Simulation summary

AgCrSnSe2S2 (space group Imm2) / r²SCAN shifted to the HSE06 gap / theoretical blueshift of the absorption onset from the bandgap 0.07 eV / photon energy hν at the 10 per micron onset of direct absorption 2.09 eV / α_dir(589 nm) 11 per μm / ideal solar cell efficiency for a 0.5 μm thick absorber with direct absorption only 25.3 %